Simulation summary

Task: estimate the r2SCAN+rVV10 result for orthorhombic Ca3In2Sb4 in Pnnm.
Answer: mean electron mass 0.30 m_e

Q: What does r2SCAN give for orthorhombic V3GaC in Cmcm?
A: The phonon-limited resistivity at 300 K is 72.0 μΩ cm.

Q: What does HSE06, on the structure from r2SCAN, of the electrons alone, at long wavelengths give for CaNb2O6 in P-3?
A: The birefringence in HSE06 is 0.361 and the refractive index in HSE06 is 1.983.
In experiments on CaNb2O6 (fersmite, Pbcn), the refractive index is 2.07 (at 589 nm, least principal value, natural mineral, about 6 wt% rare-earth oxides and 2 wt% TiO2).

Q: What does rVV10 give for monoclinic TiZrVTe6 in Cm?
A: The volume is 28.8 Å³/atom.